Q: What does DFT-r2SCAN give for TaSeO5 (P1, triclinic)?
A: The d_NN(Se–O) is 1.60 angstrom and the d_NN(Ta–O) is 1.73 angstrom.

Task: estimate the DFT-r2SCAN result for Lu5Si3B (P6_3/mcm, hexagonal).
Answer: Drude plasma frequency 2.53 eV, square root of the mean-square Fermi velocity 2.68 ×10⁵ m/s, λ × ρ_0 22.4 ×10⁻¹⁶ Ω m², ω_p,min 1.97 eV, Drude plasma energy (maximum over directions) 3.38 eV and resistivity × MFP along the best axis 12.7 ×10⁻¹⁶ Ω m²

Q: What does r2SCAN+rVV10 give for cubic GaAs(110) grown on tetragonal Bi2OS2(001), coincidence cell 2?
A: The ideal work of separation is 0.462 J/m^2, the shortest film–substrate distance is 2.48 angstrom and the interfacial dipole is 0.220 eV.

Task: estimate the DFT-r2SCAN result for G-phase Hf6Co16Si7.
Answer: formation energy -0.6 eV per atom

Task: estimate the DFT-HSE06 result for antimony incorporated on the germanium sublattice in Cu2CdGeTe2Se2 (C2, monoclinic).
Answer: (+/0) level relative to the valence band maximum 0.54 eV and (+/0) level's depth below the conduction band minimum 0.24 eV

Task: estimate the PET-OMat-S (machine-learned potential) result for YTlSnI6 (P312, trigonal).
Answer: lowest Γ-point phonon frequency excluding acoustic modes (imaginary reported as negative) 15.69 cm⁻¹

Task: estimate the r2SCAN+rVV10 result for ordered CdTe0.2S0.8 (I-4m2, tetragonal).
Answer: elastic stiffness constant C11 86.3 GPa, elastic stiffness constant C12 38.2 GPa, elastic stiffness constant C13 52.2 GPa, elastic stiffness constant C33 65.0 GPa, elastic stiffness constant C44 21.2 GPa and elastic stiffness constant C66 9.4 GPa

Q: What does DFT-r2SCAN give for ZrPt6Cu (P4/mmm, tetragonal)?
A: The formation energy is -0.6 eV per atom.

Q: What does DFT-HSE06 give for a neutral hydrogen interstitial defect in PbCl2-type CaF2 (24-atom cell) (remark: doubtful)?
A: The highest spin moment of any atom is 0.611 μ_B.

Q: What does DFT-r2SCAN give for Ba2TiSi2O8 (P4bm, tetragonal)?
A: The per cent change in a-axis length for a unit-cell volume change of 1 per cent is 0.17 and the percent c-axis strain at 1% volumetric strain is 0.65.

Task: estimate the r2SCAN + spin-orbit coupling result for NaLiThS3 (P2_1/m, monoclinic).
Answer: r2SCAN+SOC band gap 2.78 eV

Task: estimate the revPBE result for La5Ge3 (P6_3/mcm, hexagonal).
Answer: formation energy -0.7 eV per atom

Task: estimate the DFT-r2SCAN result for Ti3Ru4In (R-3m, rhombohedral).
Answer: unscreened Drude plasma energy 3.74 eV, lowest plasmon energy ħω_pl 13.78 eV, solar-weighted absorptance of an optically thick sample 44 %, visible transmittance T_vis at a film thickness of 10 nm 11 %, energy width ΔE of the hyperbolic window 0.00 eV and mean imaginary part of the interband dielectric function from 800 to 2500 nm 16

Task: estimate the r2SCAN with HSE06's shift result for glassy PTeSe (atomic ratio P:Te:Se = 9:65:26) (remark: a learned potential made the glass; this method failed a lab check: Tauc gap, between like materials).
Answer: computed optical band gap E_g from the Tauc plot 0.589 eV

Task: estimate the DFT-r2SCAN result for a dilute Zn dopant in Ir3Si2 (P-3m1, trigonal).
Answer: zinc heat of solution 0.10 eV, solution enthalpy ΔH_sol of Zn at the solid solubility limit 0.63 eV and Zn-induced volume change per dopant atom 1.8 Å^3

Task: estimate the DFT-PBEsol result for CoAuAgSn2 (P3m1, trigonal) (spins alternating (0001) planes).
Answer: net spin moment 0.0 μB/atom

Task: estimate the r2SCAN+U+rVV10 and HSE06 result for C2H14Mn2N2O10P2 (P1, triclinic).
Answer: wavenumber of the highest-lying longitudinal polar phonon 3554 cm⁻¹

Q: What does DFT-HSE06 give for a random solid solution of ZnxMg1−xAl2O4 (x = 0.625) (Fd-3m, cubic)?
A: The computed band gap in the presence of spin-orbit coupling is 6.33 eV and the computed band-gap bowing is 0.45 eV.

Task: estimate the r2SCAN+rVV10 result for Rb5CuP2 (P6_3/mmc, hexagonal).
Answer: average volume of rubidium atoms by Bader partitioning 31.4 Å^3, average volume of copper atoms by Bader partitioning 24.7 Å^3 and average volume of phosphorus atoms by Bader partitioning 46.2 Å^3

Q: What does r2SCAN+rVV10 give for Tl2HoErSe4 (P2/m, monoclinic)?
A: The m_e* along b is 0.83 m0, the electron effective mass along a direction 5° from [10−1] is 0.84 m0 and the electron effective mass along a direction 12° from [101] is 0.95 m0.

Task: estimate the rVV10 result for AlGaSnI6 (R3, rhombohedral) (-0.5% uniaxial strain along [1-100]) (remark: without LO-TO splitting).
Answer: highest-frequency Γ mode without LO–TO splitting 348 cm⁻¹

Task: estimate the DFT-r2SCAN result for Cs2Ga2As2O (C2/m, monoclinic) (remark: doubtful).
Answer: reciprocal of the direction-averaged inverse hole effective mass 1.605 m0

Task: estimate the DFT-r2SCAN result for Ti4SnC2 (R-3m, rhombohedral).
Answer: magnetization 0.034 T and P(E_F) 30 %

Q: What does r2SCAN with HSE06 band edges give for In2AsP(001) contacted by Os (remark: this method failed a lab check: a barrier's change between two contacts on one III–V crystal; this method failed a lab check: a barrier's change between two nitrides or other such compounds on Si or Ge)?
A: The n-SBH is -0.0205 eV and the p-SBH is 0.771 eV.

Task: estimate the DFT-HSE06 result for a (001)-oriented Ag2HgGeTe2Se2 surface (C2, monoclinic) (a half layer of Hg termination above Te, from the bulk band edges).
Answer: surface ionization potential 5.3 eV

Q: What does DFT-HSE06 give for TiP2O7 (P21/c)?
A: The computed electronic band gap is 4.6 eV.

Task: estimate the DFT-r2SCAN result for Hf3BN2 (Immm, orthorhombic).
Answer: elastic stiffness constant C44 169 GPa, elastic stiffness constant C55 190 GPa and elastic stiffness constant C66 179 GPa

Task: estimate the DFT-r2SCAN result for Sr2MgRhO5 (Cmc2_1, orthorhombic).
Answer: opposite-spin valence band edge below the VBM 0.11 eV and opposite-spin CBM relative to the overall CBM 1.20 eV

Task: estimate the r2SCAN+U result for Ce2O3 (P-3m1, trigonal).
Answer: number of electrons in occupied 5d states per Ce atom 1.2, occupied Ce 5d band center relative to the valence band maximum -4.70 eV, number of electrons in occupied 4f states per Ce atom 1.2, occupied Ce 4f band center relative to the valence band maximum -0.44 eV, number of electrons in occupied 2p states per O atom 4.8 and occupied O 2p band center relative to the valence band maximum -4.12 eV

Q: What does DFT-r2SCAN give for TmAcWO6 (P312, trigonal)?
A: The electron density-of-states effective mass is 2.3 m0, the effective density of states for electrons at T = 300 K is 8.5e+19 per cm³ and the gap to the next-higher conduction band is 0.26 eV.

Q: What does r2SCAN+rVV10 give for Co2TeSe3 (C2/m)?
A: The mean imaginary part of the interband dielectric function from 800 to 2500 nm is 27.

Q: What does r2SCAN+rVV10 give for 2H-NbS2 (P63/mmc)?
A: The maximum local magnetic moment is 0.42 μ_B, the magnetization is 0.00 T and the lowest energy among non-FM spin configurations, referenced to FM is -6 meV per magnetic atom.